When LuSc₃Hf₂C₄ (space group C2, No. 5) is calculated with r²SCAN, the mean Sc–neighbor distance (4 nearest neighbors) is 2.330 angstrom and the mean Lu–neighbor distance (4 nearest neighbors) is 2.389 angstrom.